Boltzmann equation in r²SCAN+rVV10 gives ScSbS3 (space group Pnma) (temperature: 300) a direction-averaged lattice thermal conductivity κL at 300 K from dispersion-corrected r2SCAN of 2.7 W/m-K, a κ_lat along the lowest-conductivity axis (T = 300 K, BTE, r²SCAN) of 1.14 W/m-K, a ratio of maximum to minimum directional lattice thermal conductivity at 300 K from the Boltzmann transport equation with the r2SCAN functional of 4.74, an average relative linewidth ⟨Γ/ω⟩ at 300 K from the r2SCAN phonon Boltzmann equation of 2.28 % and a Wigner coherence term as a fraction of the total lattice thermal conductivity at 300 K (r2SCAN, Boltzmann transport) of 7.75 %.
Boltzmann equation in r²SCAN+rVV10 predicts that zinc-blende CdTe (space group F-43m) (temperature: 300) has a direction-averaged lattice thermal conductivity κL at 300 K from dispersion-corrected r2SCAN of 5.51 W/m-K, a κ_lat along the lowest-conductivity axis (T = 300 K, BTE, r²SCAN) of 5.51 W/m-K, a ratio of maximum to minimum directional lattice thermal conductivity at 300 K from the Boltzmann transport equation with the r2SCAN functional of 1.00, an average relative linewidth ⟨Γ/ω⟩ at 300 K from the r2SCAN phonon Boltzmann equation of 2.70 % and a Wigner coherence term as a fraction of the total lattice thermal conductivity at 300 K (r2SCAN, Boltzmann transport) of 1.61 %. In the lab, it shows a thermal conductivity of 5.9 W/(m K) (300 K).